DFT results

Crystal	Symmetry	Functional	Collinear spin Hall conductivity from r2SCAN with spins parallel to the spin current [ħ/e S/cm]	σSH (r2SCAN) [ħ/e S/cm]
SrPd3Tl2	P6/mmm	r²SCAN, intrinsic part, bands filled at 300 K	267	378
TiTe5	Cmcm	r²SCAN, intrinsic part, bands filled at 300 K	107	80